Computed values

PdAu7 in Fm-3m
functional: SevenNet-l3i5 (machine-learned potential)
unit cell volume (32 atoms): 568.2 Å³

monoclinic Co₂Nb₃Rh in No. 8
functional: PBEsol
unit cell volume: 341.5 Å³
number of atoms in the cell: 24
volume per atom: 14.23 Å³

orthorhombic Ba₂InSbSe₅ in No. 36
functional: r2SCAN
cell volume V (Z = 4): 1102 Å³
volume per atom: 30.61 Å³

KMn2As2O8 in R-3
functional: PBE+U
volume of the conventional unit cell (hexagonal axes, 39 atoms): 614.2 Å³

B1 SbY
functional: MACE-MPA-0 (machine-learned potential)
volume of the unit cell: 240.6 Å³
number of formula units Z: 4
volume per atom: 30.07 Å³

InHOSe in P21/m
functional: SevenNet-0 (machine-learned potential)
unit cell volume (Z = 2): 141.8 Å³
volume per atom: 17.73 Å³

orthorhombic AlB₂In₃Sb₆ in No. 21
functional: PBEsol
volume of the unit cell: 655.6 Å³
number of formula units Z: 2
volume per atom: 27.32 Å³

trigonal Li₅S₁₀Sc₂Zr₃ in No. 156
functional: r2SCAN
unit cell volume (20 atoms): 365.0 Å³

triclinic C₄H₅NO₄Se in No. 2
functional: rVV10
unit cell volume: 315.2 Å³
number of atoms in the cell: 30
volume per atom: 10.51 Å³

orthorhombic K₃TaTe₄ in No. 31
functional: r2SCAN+rVV10
unit cell volume (Z = 2): 643.5 Å³
volume per atom: 40.22 Å³

orthorhombic GaPdSc₃ in No. 63
functional: r2SCAN
cell volume V: 393.4 Å³
number of atoms in the cell: 20

BaV2HfO6 in P4/mmm
functional: r2SCAN
conventional cell volume (10 atoms): 114.4 Å³